Simulation summary

Cu3AuZn2 (C2/c, monoclinic) by r2SCAN -> E_hull 87 meV atom⁻¹, cohesive energy 3.05 eV per atom, DOS at the Fermi level 0.33 per eV per atom, band value of the electronic specific heat coefficient 4.62 mJ/(mol K²), density ρ 10.69 g/cm^3, heat of formation with spin-orbit effects included -0.047 eV per atom
VNiB2 (Pnma, orthorhombic) by r2SCAN -> E_hull 83 meV atom⁻¹, cohesive energy 5.98 eV per atom, DOS at the Fermi level 0.38 per eV per atom, band value of the electronic specific heat coefficient 3.56 mJ/(mol K²), density ρ 6.37 g/cm^3
Hf4NbRu5 (P4/mmm, tetragonal) by r2SCAN -> E_hull 21 meV atom⁻¹, cohesive energy 7.07 eV per atom, DOS at the Fermi level 0.40 per eV per atom, band value of the electronic specific heat coefficient 9.5 mJ/(mol K²), density ρ 13.12 g/cm^3, heat of formation with spin-orbit effects included -0.741 eV per atom
La2PdCuGe2 (P-6m2, hexagonal) by r2SCAN -> E_hull 12 meV atom⁻¹, cohesive energy 4.81 eV per atom, DOS at the Fermi level 0.36 per eV per atom, band value of the electronic specific heat coefficient 5.16 mJ/(mol K²), density ρ 7.23 g/cm^3
Rb4AgU3S8 (R-3m, rhombohedral) by r²SCAN+rVV10 -> E_hull 43 meV atom⁻¹, cohesive energy 4.65 eV per atom, DOS at the Fermi level 0.25 per eV per atom, band value of the electronic specific heat coefficient 9.3 mJ/(mol K²), density ρ 5.37 g/cm^3, heat of formation with spin-orbit effects included -1.576 eV per atom
Zr2Ti3Bi2 (C2/m, monoclinic) by r2SCAN -> E_hull 78 meV atom⁻¹, cohesive energy 4.55 eV per atom, DOS at the Fermi level 0.45 per eV per atom, band value of the electronic specific heat coefficient 7.35 mJ/(mol K²), density ρ 8.10 g/cm^3, heat of formation with spin-orbit effects included -0.236 eV per atom
PbTe3 (P4/nmm, tetragonal) by r²SCAN+rVV10 -> E_hull 90 meV atom⁻¹, cohesive energy 2.81 eV per atom, DOS at the Fermi level 0.46 per eV per atom, band value of the electronic specific heat coefficient 4.36 mJ/(mol K²), density ρ 7.45 g/cm^3, heat of formation with spin-orbit effects included -0.125 eV per atom
Sc6Fe2Ga (Immm, orthorhombic) by r2SCAN -> E_hull 54 meV atom⁻¹, cohesive energy 4.22 eV per atom, DOS at the Fermi level 0.78 per eV per atom, band value of the electronic specific heat coefficient 16.56 mJ/(mol K²), density ρ 4.14 g/cm^3
ZrTiRh (Imma, orthorhombic) by r2SCAN -> E_hull 0.0 meV atom⁻¹, cohesive energy 5.94 eV per atom, DOS at the Fermi level 0.75 per eV per atom, band value of the electronic specific heat coefficient 5.31 mJ/(mol K²), density ρ 7.68 g/cm^3
Ag2Br3 (C2/m, monoclinic) by r²SCAN+rVV10 -> E_hull 3 meV atom⁻¹, cohesive energy 2.52 eV per atom, DOS at the Fermi level 0.57 per eV per atom, band value of the electronic specific heat coefficient 6.70 mJ/(mol K²), density ρ 5.83 g/cm^3
Bi4Pd6O19 (I23, cubic) by r2SCAN -> E_hull 78 meV atom⁻¹, cohesive energy 3.73 eV per atom, DOS at the Fermi level 0.49 per eV per atom, band value of the electronic specific heat coefficient 33.3 mJ/(mol K²), density ρ 8.44 g/cm^3, heat of formation with spin-orbit effects included -0.641 eV per atom
YCo4B4 (P42/n, tetragonal) by r2SCAN -> E_hull 0.0 meV atom⁻¹, cohesive energy 5.75 eV per atom, DOS at the Fermi level 0.29 per eV per atom, band value of the electronic specific heat coefficient 6.12 mJ/(mol K²), density ρ 6.78 g/cm^3
YZr4Ir5 (P4/mmm, tetragonal) by r2SCAN -> E_hull 81 meV atom⁻¹, cohesive energy 7.13 eV per atom, DOS at the Fermi level 0.72 per eV per atom, band value of the electronic specific heat coefficient 16.9 mJ/(mol K²), density ρ 12.76 g/cm^3, heat of formation with spin-orbit effects included -0.862 eV per atom
Y3Fe3Bi (P63/m, hexagonal) by r2SCAN -> E_hull 111 meV atom⁻¹, cohesive energy 4.34 eV per atom, DOS at the Fermi level 0.63 per eV per atom, band value of the electronic specific heat coefficient 10.43 mJ/(mol K²), density ρ 6.61 g/cm^3, heat of formation with spin-orbit effects included -0.240 eV per atom
LaPd7P2 (I4/mmm) by r2SCAN -> E_hull 123 meV atom⁻¹, cohesive energy 4.56 eV per atom, DOS at the Fermi level 0.45 per eV per atom, band value of the electronic specific heat coefficient 10.5 mJ/(mol K²), density ρ 9.43 g/cm^3
Ca8Al2Ge (Immm, orthorhombic) by r2SCAN -> E_hull 85 meV atom⁻¹, cohesive energy 2.76 eV per atom, DOS at the Fermi level 0.33 per eV per atom, band value of the electronic specific heat coefficient 8.7 mJ/(mol K²), density ρ 2.19 g/cm^3
Ti4GaC2 (Cmcm, orthorhombic) by r2SCAN -> E_hull 36 meV atom⁻¹, cohesive energy 6.06 eV per atom, DOS at the Fermi level 0.50 per eV per atom, band value of the electronic specific heat coefficient 8.26 mJ/(mol K²), density ρ 5.21 g/cm^3
La3FeAg (C2/m, monoclinic) by r2SCAN -> E_hull 93 meV atom⁻¹, cohesive energy 3.88 eV per atom, DOS at the Fermi level 0.86 per eV per atom, band value of the electronic specific heat coefficient 10.10 mJ/(mol K²), density ρ 6.54 g/cm^3
BaGa7 (C2/m, monoclinic) by r2SCAN -> E_hull 107 meV atom⁻¹, cohesive energy 2.95 eV per atom, DOS at the Fermi level 0.25 per eV per atom, band value of the electronic specific heat coefficient 4.72 mJ/(mol K²), density ρ 5.97 g/cm^3
Mn3O5F (P2/m, monoclinic) by r²SCAN+U -> E_hull 38 meV atom⁻¹, DOS at the Fermi level 0.16 per eV per atom, band value of the electronic specific heat coefficient 3.51 mJ/(mol K²), density ρ 4.95 g/cm^3
Eu2Ni2Si (Immm, orthorhombic) by r2SCAN -> E_hull 43 meV atom⁻¹, cohesive energy 4.09 eV per atom, DOS at the Fermi level 0.86 per eV per atom, band value of the electronic specific heat coefficient 10.15 mJ/(mol K²), density ρ 7.70 g/cm^3
FeCoIr (I4mm, tetragonal) by r2SCAN -> E_hull 39 meV atom⁻¹, cohesive energy 5.62 eV per atom, DOS at the Fermi level 0.52 per eV per atom, band value of the electronic specific heat coefficient 3.66 mJ/(mol K²), density ρ 13.46 g/cm^3, heat of formation with spin-orbit effects included -0.112 eV per atom
Ba6Bi2PSe (P21/c, monoclinic) by r²SCAN+rVV10 -> E_hull 67 meV atom⁻¹, cohesive energy 3.83 eV per atom, DOS at the Fermi level 0.36 per eV per atom, band value of the electronic specific heat coefficient 8.5 mJ/(mol K²), density ρ 5.20 g/cm^3, heat of formation with spin-orbit effects included -1.354 eV per atom
BaSrZnIn (F-43m, cubic) by r2SCAN -> E_hull 58 meV atom⁻¹, cohesive energy 2.27 eV per atom, DOS at the Fermi level 0.90 per eV per atom, band value of the electronic specific heat coefficient 8.48 mJ/(mol K²), density ρ 4.90 g/cm^3
CaSn4 (Imma, orthorhombic) by r2SCAN -> E_hull 104 meV atom⁻¹, cohesive energy 3.25 eV per atom, DOS at the Fermi level 0.43 per eV per atom, band value of the electronic specific heat coefficient 5.10 mJ/(mol K²), density ρ 6.23 g/cm^3, heat of formation with spin-orbit effects included -0.222 eV per atom
VPdSi (Pnma, orthorhombic) by r2SCAN -> E_hull 56 meV atom⁻¹, cohesive energy 5.06 eV per atom, DOS at the Fermi level 0.10 per eV per atom, band value of the electronic specific heat coefficient 0.66 mJ/(mol K²), density ρ 7.21 g/cm^3
Nb6AlSn (Pm-3) by r2SCAN -> E_hull 23 meV atom⁻¹, cohesive energy 5.90 eV per atom, DOS at the Fermi level 1.29 per eV per atom, band value of the electronic specific heat coefficient 24.40 mJ/(mol K²), density ρ 8.09 g/cm^3, heat of formation with spin-orbit effects included -0.222 eV per atom
SrMgAg2 (R-3m, rhombohedral) by r2SCAN -> E_hull 15 meV atom⁻¹, cohesive energy 2.55 eV per atom, DOS at the Fermi level 0.45 per eV per atom, band value of the electronic specific heat coefficient 4.24 mJ/(mol K²), density ρ 5.19 g/cm^3
TmAuGe (P63mc, hexagonal) by r2SCAN (remark: 4f levels left out) -> E_hull 0.0 meV atom⁻¹, DOS at the Fermi level 0.10 per eV per atom, band value of the electronic specific heat coefficient 0.69 mJ/(mol K²), density ρ 12.06 g/cm^3, heat of formation with spin-orbit effects included -0.900 eV per atom
Hf4NiGa (P4/mcc, tetragonal) by r2SCAN -> E_hull 26 meV atom⁻¹, cohesive energy 5.87 eV per atom, DOS at the Fermi level 0.92 per eV per atom, band value of the electronic specific heat coefficient 13.08 mJ/(mol K²), density ρ 12.45 g/cm^3, heat of formation with spin-orbit effects included -0.380 eV per atom
Cu4SbP10 (R3m, rhombohedral) by r2SCAN -> E_hull 25 meV atom⁻¹, cohesive energy 3.59 eV per atom, DOS at the Fermi level 0.20 per eV per atom, band value of the electronic specific heat coefficient 6.9 mJ/(mol K²), density ρ 4.21 g/cm^3, heat of formation with spin-orbit effects included -0.127 eV per atom
Y6PS5 (C2/m, monoclinic) by r2SCAN -> E_hull 0.0 meV atom⁻¹, cohesive energy 5.81 eV per atom, DOS at the Fermi level 0.39 per eV per atom, band value of the electronic specific heat coefficient 10.9 mJ/(mol K²), density ρ 4.68 g/cm^3